When Sc2BiSbTe6 in Cm is calculated with r2SCAN+D3(BJ), the unit cell volume is 631.5 Å³ and the number of atoms in the cell is 20.

We ran r2SCAN-L on vacancy-ordered double perovskite cesium hexaiodotellurate and found that its unit cell volume is 1666 Å³ and its number of atoms in the cell is 36.

When InGa2Al2N5 in Imm2 is calculated with r²SCAN, the unit cell volume is 234.0 Å³, the number of atoms in the cell is 20 and the volume per atom is 11.70 Å³.

We ran r²SCAN on rock-salt lanthanum phosphide and found that its unit cell volume is 223.8 Å³ and its number of formula units Z is 4.

We ran r²SCAN on Co2PtSiO4 in Fmm2 and found that its conventional cell volume is 384.8 Å³ and its number of formula units Z is 4.

We ran GGA-PBE on Li2AuGe in F-43m and found that its unit cell volume is 242.9 Å³ and its number of formula units Z is 4.

We ran LDA on PbGeCS in P3m1 and found that its volume of the unit cell is 72.15 Å³, its number of atoms in the cell is 4 and its volume per atom is 18.04 Å³.

We ran HSE06+D3 on InBrI2 in Cm and found that its unit-cell volume (8 atoms) is 357.1 Å³.

We ran GGA-PBEsol on Na2LiSbS4 in I-4 and found that its unit cell volume is 374.7 Å³, its number of formula units Z is 2 and its volume per atom is 23.42 Å³.

We ran r²SCAN on Zn7S3SeTe3 in R3m and found that its volume of the unit cell (hexagonal axes) is 997.8 Å³, its number of formula units Z is 3 and its volume per atom is 23.76 Å³.

We ran r²SCAN on WTaRh3Al7 in P312 and found that its cell volume is 179.2 Å³ and its number of formula units Z is 1.

We ran r²SCAN on Ba6MgZnSe8 in R32 and found that its unit cell volume (hexagonal axes) is 1592 Å³ and its number of formula units Z is 3.

When Ge2MoO7 in I212121 is calculated with r2SCAN+rVV10, the unit cell volume is 587.6 Å³ and the number of atoms in the cell is 40.

We ran HSE on La4PTe2S in P2/m and found that its unit cell volume is 238.9 Å³ and its number of atoms in the cell is 8.

When MgCdO2 in R-3m is calculated with HSE, the unit cell volume (hexagonal axes) is 133.9 Å³, the number of atoms in the cell is 12 and the volume per atom is 11.16 Å³.

We ran r2SCAN+D3 on Na7Bi3O10 in P-1 and found that its volume of the conventional unit cell (Z = 1) is 264.2 Å³.

We ran r2SCAN+rVV10 on xenotime yttrium orthophosphate and found that its unit-cell volume (24 atoms) is 284.6 Å³.

We ran r²SCAN on Rh4NiCu5 in P3m1 and found that its cell volume is 125.5 Å³, its number of atoms in the cell is 10 and its volume per atom is 12.55 Å³.

We ran LDA on Pb3Sn2S3Se2 in R3m and found that its conventional cell volume (hexagonal axes) is 758.6 Å³ and its number of formula units Z is 3.

We ran OFR2 on Ni5InP in P4/mmm and found that its cell volume V (7 atoms) is 84.32 Å³.

When TlV5S8 in C2/m is calculated with GGA-PBEsol, the unit-cell volume is 443.0 Å³ and the number of formula units Z is 2.

When ScZrP2 in R-3m is calculated with r²SCAN, the cell volume V (hexagonal axes) is 222.9 Å³ and the number of atoms in the cell is 12.

We ran PBE+D3(BJ) on SnSTe in P-3m1 and found that its volume of the unit cell (Z = 2) is 160.5 Å³.

When YSCl in Pmmn is calculated with HSE06+D3, the volume of the unit cell is 163.3 Å³ and the number of atoms in the cell is 6.

When AlBAs2 in Pmm2 is calculated with r2SCAN+D3(BJ), the volume of the conventional unit cell is 353.6 Å³ and the number of formula units Z is 4.

We ran GGA-PBEsol on Nb4Mn4Ni4Tl3Ga in P-43m (remark: not the ground state) and found that its cell volume is 231.7 Å³ and its number of atoms in the cell is 16.

When Ba6ZrO8 in Fm-3m is calculated with r²SCAN, the conventional cell volume is 1251 Å³ and the number of atoms in the cell is 60.

We ran OFR2 on hexagonal CrH in P63/mmc and found that its unit cell volume is 26.12 Å³, its number of formula units Z is 2 and its volume per atom is 6.530 Å³.

We ran r2SCAN+rVV10 on Sr7RuBi2 in Cmc2_1 and found that its unit cell volume is 1552 Å³ and its number of formula units Z is 4.

We ran r²SCAN on Ca4Pd5As5 in Cmcm and found that its unit-cell volume (Z = 4) is 1142 Å³.

We ran RPBE on NaLiHSiB3O8 in P21/c and found that its cell volume is 645.6 Å³ and its number of formula units Z is 4.

When Bi2Se2Te in R3m is calculated with HSE06+D3, the cell volume (hexagonal axes, Z = 3) is 461.0 Å³ and the volume per atom is 30.73 Å³.